DFT results

crystal; symmetry; method; remark; result
Hf4C3S; P63/mmc, No. 194; r²SCAN; -; bulk modulus B_0 207 GPa
Mg5In2Sn4; P2/m; r²SCAN; -; volume 25.0 Å3/atom
C10H13BiCl2O2; P-1, No. 2; r2SCAN+rVV10; -; "C11 18.4 GPa; C12 11.6 GPa; C13 9.0 GPa; C22 15.5 GPa; C23 9.3 GPa; C33 25.6 GPa"
YHfP2; R-3m, No. 166; r²SCAN; -; "intensity reflection coefficient at 450 nm 38 %; intensity reflection coefficient at 550 nm 31 %; intensity reflection coefficient at 633 nm 28 %; intensity reflection coefficient at 650 nm 28 %"
Rb3Ce(PO4)2; P-3m1, No. 164; r2SCAN+U; -; "onset of opposite-spin states below the top of the valence band 2.33 eV; absolute difference between majority- and minority-spin CBM energies 0.80 eV"
Ga34Ge3S35; Cm, No. 8; HSE06+D3; -; calculated E_g 1.43 eV
Fe5Co3; C2/m, No. 12; r²SCAN; -; "avg. Bader charge (Fe) 0.13 e; avg. Bader charge (Co) -0.21 e"
Bi2CN2O2; P-3m1; SevenNet-l3i5 (machine-learned potential); without LO-TO splitting; highest-frequency Γ mode without LO–TO splitting 2044 cm-1
BaCa3Pd; Cm, No. 8; r²SCAN; -; "n(Ba 5p) per atom summed over filled states 6.0; E_F-referenced center of mass of the occupied Ba 5p partial DOS -14.59 eV; n(Pd 4d) per atom summed over filled states 9.7; E_F-referenced center of mass of the occupied Pd 4d partial DOS -3.16 eV"
amorphous Si0.39Hf0.36Al0.25O1.875; -; r2SCAN+rVV10; a learned potential made the glass; mass density (ρ) 4.98 g/cm³
FeSb3; Im-3, No. 204; r²SCAN; -; "C11 159 GPa; C12 27.7 GPa; C44 42.8 GPa"
ZrAu2Zn2; Cmcm, No. 63; r²SCAN; -; N(E_F) including spin-orbit coupling 0.31 per eV per atom
TiP-type HfAs; P63/mmc, No. 194; r²SCAN; -; "ħω_p,a 3.4 eV; ħω_p,c 2.4 eV"
skutterudite PrRu4Sb12; -; r²SCAN; -; "ε_2 at 3 eV excluding the intraband (Drude) term 24; ε_2 at 5 eV excluding the intraband (Drude) term 12"
Ag2CdSnSeS3; Pc, No. 7; r2SCAN+rVV10; -; "shear modulus of elasticity 12 GPa; Young modulus 34 GPa"
Li2GeSTe2; P3m1, No. 156; PET-OMat-S (machine-learned potential); -; enthalpy of formation -0.52 eV atom⁻¹